Crystal	Space group	Theory	Result
C6H4S4	P-1	rVV10	unit cell volume 791.7 Å³; number of formula units Z 4
Fe3At8	C2/m	r2SCAN+rVV10	unit cell volume (22 atoms) 864.6 Å³
LiCuSn	P6_3/mmc	GGA-PBEsol	unit cell volume 98.33 Å³; number of formula units Z 2
Ag2HgSnS4	Pmn2_1	SevenNet-0 (machine-learned potential)	unit cell volume (Z = 2) 410.3 Å³
PbPt2Te3	P-3m1	optB86b-vdW	unit cell volume (Z = 2) 312.2 Å³; volume per atom 26.02 Å³
hexagonal trisodium antimonide	P6_3/mmc	RPBE	unit cell volume (8 atoms) 250.2 Å³
ordered Ta0.5Nb0.5	P4/nmm	GGA-PBEsol	unit cell volume (4 atoms) 70.30 Å³
lead(II) metavanadate (PbV2O6)	Pbcn	r²SCAN	unit cell volume 450.0 Å³; number of atoms in the cell 36
Ru4CoNi2	Fmm2	PET-OMat-S (machine-learned potential)	unit cell volume 350.8 Å³; number of formula units Z 4
Ga3BN2P2	P3m1	PET-OMat-S (machine-learned potential)	unit cell volume 111.6 Å³; number of formula units Z 1; volume per atom 13.94 Å³
In3Al3B2N8	P3m1	GGA-PBE	unit cell volume 182.7 Å³; number of formula units Z 1
vanadium(IV) oxide (VO2)	I4_1/amd	GGA-PBE	unit cell volume (12 atoms) 132.0 Å³
aluminium antimonate (AlSbO4)	P3_221	SevenNet-l3i5+D3(BJ) (machine-learned potential)	unit cell volume (Z = 3) 266.1 Å³
VTi2MoSi8	P4/mmm	LDA	unit cell volume (Z = 1) 158.2 Å³
RuW3Ni2Co2Al8	Fmmm	r2SCAN+rVV10	unit cell volume (64 atoms) 834.6 Å³; volume per atom 13.04 Å³
Ga2SiSe	I-42d	HSE	unit cell volume 373.9 Å³; number of formula units Z 4; volume per atom 23.37 Å³